HfNaTe₂ [No. 164] was studied in r2SCAN+rVV10, where its energy above hull equals 27 meV/atom, its cohesive energy equals 4.20 eV/atom, its states at Fermi level equals 0.48 per eV per atom, its unenhanced Sommerfeld coefficient equals 4.52 mJ/(mol K²), its density equals 6.96 g/cm³ and its formation energy with spin-orbit coupling equals -0.987 eV/atom.
Within r2SCAN+U, Cr₂O₇Y₂ [No. 88] is found to have an isochoric heat capacity (50 K) of 30 J/(mol K), an isochoric heat capacity (100 K) of 79 J/(mol K), an isochoric heat capacity (200 K) of 164 J/(mol K), an isochoric heat capacity (298 K) of 210 J/(mol K), an isochoric heat capacity (600 K) of 255 J/(mol K) and an isochoric heat capacity (1000 K) of 267 J/(mol K).
Ag₃Al₃Co [No. 160] was studied in PBEsol+DMFT, where its electronic heat capacity coefficient γ equals 20.321 mJ/(mol K²).
Within r2SCAN, Hf3MoMn8 [P1] is found to have an energy above hull of 67 meV/atom, a cohesive energy of 4.29 eV/atom, a states at Fermi level of 0.74 per eV per atom, an unenhanced Sommerfeld coefficient of 21.0 mJ/(mol K²), a density of 9.73 g/cm³ and a formation energy with spin-orbit coupling of -0.080 eV/atom.
amorphous HfSiOx (Hf:Si = 73:27) was studied in r2SCAN+rVV10 (remark: a learned potential made the glass), where its vibrational entropy at 300 K equals 2.25 k_B per atom and its zero-point energy equals 77.5 meV/atom.
Within r2SCAN, F₁₂Rb₂YZn₃ [No. 166] is found to have an energy above hull of 46 meV/atom, a cohesive energy of 4.11 eV/atom, a states at Fermi level of 0.19 per eV per atom, an unenhanced Sommerfeld coefficient of 8.3 mJ/(mol K²) and a density of 3.92 g/cm³.
Within r2SCAN, crystalline Ag₃Sn is found to have a volume change on forming from the elements of -5.20 %, a heat of formation of -5.16 kJ/mol, an energy above competing phases of -5.2 kJ/mol, a Young's modulus of 72.1 GPa, a bulk modulus of 89 GPa and a shear modulus of 26 GPa.
Ag₂AlZn₄ [No. 166] was studied in r2SCAN, where its energy above hull equals 117 meV/atom, its cohesive energy equals 2.10 eV/atom, its states at Fermi level equals 0.32 per eV per atom, its unenhanced Sommerfeld coefficient equals 5.25 mJ/(mol K²) and its density equals 7.55 g/cm³.
Within r2SCAN, Ga₃SrZn₂ [No. 191] is found to have an energy above hull of 126 meV/atom, a cohesive energy of 2.48 eV/atom, a states at Fermi level of 0.33 per eV per atom, an unenhanced Sommerfeld coefficient of 4.62 mJ/(mol K²) and a density of 6.06 g/cm³.
Within PBEsol+DMFT, Sc3Ru3Ge2Si [P-62m] is found to have an electronic heat capacity coefficient γ of 6.786 mJ/(mol K²).
Within r2SCAN, Co₆Fe [No. 12] is found to have an energy above hull of 6 meV/atom, a cohesive energy of 4.77 eV/atom, a states at Fermi level of 0.86 per eV per atom, an unenhanced Sommerfeld coefficient of 14.14 mJ/(mol K²) and a density of 8.76 g/cm³.
Si₂TiW [No. 31] was studied in PBEsol+DMFT, where its electronic heat capacity coefficient γ equals 3.872 mJ/(mol K²).
GaMgZn₃ [No. 11] was studied in r2SCAN, where its energy above hull equals 77 meV/atom, its cohesive energy equals 1.82 eV/atom, its states at Fermi level equals 0.21 per eV per atom, its unenhanced Sommerfeld coefficient equals 2.45 mJ/(mol K²) and its density equals 5.78 g/cm³.
Within r2SCAN, BaFe₂OS₂ [No. 59] is found to have an isochoric heat capacity (50 K) of 37.8 J/(mol K), an isochoric heat capacity (100 K) of 79.8 J/(mol K), an isochoric heat capacity (200 K) of 119.4 J/(mol K), an isochoric heat capacity (298 K) of 133.8 J/(mol K), an isochoric heat capacity (600 K) of 145.2 J/(mol K) and an isochoric heat capacity (1000 K) of 148.2 J/(mol K).
Within r2SCAN, Ca₇Cd₃N₂ [No. 65] is found to have an energy above hull of 1 meV/atom, a cohesive energy of 2.92 eV/atom, a states at Fermi level of 0.29 per eV per atom, an unenhanced Sommerfeld coefficient of 8.3 mJ/(mol K²) and a density of 3.62 g/cm³.
Within r2SCAN, LaPd₄Sn₂Sr [No. 187] is found to have an energy above hull of 26 meV/atom, a cohesive energy of 4.38 eV/atom, a states at Fermi level of 0.54 per eV per atom, an unenhanced Sommerfeld coefficient of 10.24 mJ/(mol K²), a density of 8.00 g/cm³ and a formation energy with spin-orbit coupling of -0.796 eV/atom.